Simulation summary

Within r²SCAN, AuCu₂SiS₄ (#121) is found to have an energy above the ground-state hull of 67 meV per atom, an atomisation energy per atom of 3.87 eV per atom, an electronic density of states at the Fermi level N(EF) of 0.77 per eV per atom, a γ_band of 14.56 mJ/(mol K²), a calculated density of 5.38 g/cm^3 and a formation energy per atom including spin-orbit coupling of -0.410 eV per atom.